Calculated properties

When Cr4GeSe8 in F-43m is calculated with DFT (r2SCAN) (remark: the magnetic order is undecided), the total spin moment per formula unit is 0.00 μB.

We ran DFT (r2SCAN) on Be2 Si2 Tb1 in I4/mmm (remark: 4f moments left out) and found that its total spin moment per formula unit is 0.00 μB.

We ran RPBE on cubic MnV2O4 and found that its total spin moment per formula unit is 1.00 μB.

When Co2 Ni1 Pt1 in Cmmm is calculated with SCAN (remark: another spin order may be lower), the total spin moment per formula unit is 4.89 μB.

When Y4SbTe3 in I4/mmm is calculated with r2SCAN+rVV10, the total spin moment per formula unit is 0.00 μB.

When Al4 Co2 Mn1 in R-3m is calculated with DFT (r2SCAN), the total spin moment per formula unit is 0.00 μB.

When Al4 Co1 Cu3 in P4/mmm is calculated with hybrid DFT (HSE06) (remark: other calculations of this phase find no net moment), the total spin moment per formula unit is 0.78 μB.

When Fe1 Li1 O4 Ti1 in C2 is calculated with DFT (r2SCAN), the total spin moment per formula unit is 0.00 μB.

When FePtSi2 in P21/c is calculated with DFT (r2SCAN), the total spin moment per formula unit is 0.00 μB.

We ran r2SCAN+rVV10 on Ag1 Al2 Li1 S4 in Pc and found that its total spin moment per formula unit is 0.00 μB.

When B2 Ba2 F14 Si1 in C2/m is calculated with DFT (r2SCAN), the total spin moment per formula unit is 0.00 μB.

When B4 Y1 Zr1 in Pmmm is calculated with DFT (r2SCAN), the total spin moment per formula unit is 0.00 μB.

When Rb2MoCl4Br2 in I4/mmm is calculated with BEEF-vdW (remark: another spin order may be lower), the total spin moment per formula unit is 2.00 μB.

When Ga1 Si1 Ta1 in Cmcm is calculated with r2SCAN+D4, the total spin moment per formula unit is 0.00 μB.

When MnCoPt2Ni2 in P2/m is calculated with BLYP (remark: another spin order may be lower), the total spin moment per formula unit is 6.57 μB.

We ran DFT (r2SCAN) on NiPt in P-6m2 and found that its total spin moment per formula unit is 1.15 μB.

When NaAmO2(CO3) in P63/mmc is calculated with DFT (r2SCAN), the total spin moment per formula unit is 4.0 μB.

When Co10 Ni5 Pt1 in Immm is calculated with DFT (r2SCAN) (remark: another spin order may be lower), the total spin moment per formula unit is 22.45 μB.

When Cl6 K1 Rb1 V1 in C2 is calculated with r2SCAN+U+rVV10, the total spin moment per formula unit is 1.00 μB.

We ran DFT (r2SCAN) on Ga4B6O15 in R3 and found that its total spin moment per formula unit is 0.00 μB.

We ran r2SCAN+D4 on gamma-ammonium bromide and found that its total spin moment per formula unit is 0.00 μB.

We ran r2SCANh on S15 Se1 Sr1 Zn15 in Pc and found that its total spin moment per formula unit is 0.00 μB.

When Si1 Te3 Zn1 in C2221 is calculated with r2SCAN+rVV10, the total spin moment per formula unit is 0.00 μB.

We ran PBE+U on Ga2 Mn3 O8 V1 in C2/m (remark: another spin order may be lower) and found that its total spin moment per formula unit is 4.00 μB.

We ran r2SCAN+rVV10 on As2 Cs2 Ga2 O1 in C2/m and found that its total spin moment per formula unit is 0.00 μB.

We ran DFT (r2SCAN) on O4 Os1 Re1 in C2/m and found that its total spin moment per formula unit is 0.00 μB.

When Ag6 Mg1 Sn1 in P-6m2 is calculated with DFT (r2SCAN), the total spin moment per formula unit is 0.00 μB.

We ran DFT (r2SCAN) on B1 La1 N2 in Cmc21 and found that its total spin moment per formula unit is 0.00 μB.

We ran r2SCAN+rVV10 on TlLuTeSe in R3m and found that its total spin moment per formula unit is 0.00 μB.

When Li2Cu5Si4O14 in P-1 is calculated with r2SCAN+U+rVV10, the total spin moment per formula unit is 0.00 μB.

We ran DFT (r2SCAN) on Cu6MnTaS8 in F-43m and found that its total spin moment per formula unit is 0.00 μB.

When SbOCl (antimony(III) oxychloride) in C2/c is calculated with r2SCAN+rVV10, the total spin moment per formula unit is 0.00 μB.